Calculated properties

compound  space group  theory  result
SrCu2GeS4  P3221  r²SCAN + SOC  magnitude of the valence-band spin splitting 30 meV; k-linear spin-splitting coefficient of the valence band 0.33 eV Å; SOC-induced conduction-band spin splitting 0.00 meV
C20H18N4O4  P-1  r²SCAN + SOC  magnitude of the valence-band spin splitting 0.00 meV; k-linear spin-splitting coefficient of the valence band 0.00 eV Å; SOC-induced conduction-band spin splitting 0.00 meV; conduction-band spin-splitting coefficient α 0.00 eV Å
Ca4PS2Br  P2/m  r²SCAN + SOC  magnitude of the valence-band spin splitting 0.00 meV; k-linear spin-splitting coefficient of the valence band 0.00 eV Å; SOC-induced conduction-band spin splitting 0.00 meV; conduction-band spin-splitting coefficient α 0.00 eV Å
C6H14ClNO3Zn  P-1, #2  r²SCAN + SOC  magnitude of the valence-band spin splitting 0.00 meV; k-linear spin-splitting coefficient of the valence band 0.00 eV Å; SOC-induced conduction-band spin splitting 0.00 meV; conduction-band spin-splitting coefficient α 0.00 eV Å
IrTe2Cl  R3m, #160  r²SCAN + SOC  magnitude of the valence-band spin splitting 0.00 meV; SOC-induced conduction-band spin splitting 210 meV
Sr3WO5Cl2  Cmcm  r²SCAN + SOC  magnitude of the valence-band spin splitting 0.00 meV; k-linear spin-splitting coefficient of the valence band 0.00 eV Å; SOC-induced conduction-band spin splitting 0.00 meV; conduction-band spin-splitting coefficient α 0.00 eV Å
HgK2Rb2P2  R-3m, #166  r²SCAN + SOC  magnitude of the valence-band spin splitting 0.00 meV; k-linear spin-splitting coefficient of the valence band 0.00 eV Å; SOC-induced conduction-band spin splitting 0.00 meV; conduction-band spin-splitting coefficient α 0.00 eV Å
BaZn3B2O6F2  P-3, #147  r²SCAN + SOC  magnitude of the valence-band spin splitting 0.00 meV; k-linear spin-splitting coefficient of the valence band 0.00 eV Å; SOC-induced conduction-band spin splitting 0.00 meV; conduction-band spin-splitting coefficient α 0.00 eV Å